PBEsol+Gutzwiller predicts that Hf2Nb2Fe4Ge3Si4 (space group I4/mmm, #139) has a quasiparticle mass renormalisation m*/m_DFT within the Gutzwiller approximation (GA) of 1.13, a Sommerfeld coefficient γ per formula unit in the Gutzwiller approximation of 32.9 mJ/(mol K²) and an RMS local magnetic moment along one axis on the most magnetic site (Gutzwiller approximation) of 1.69 μB.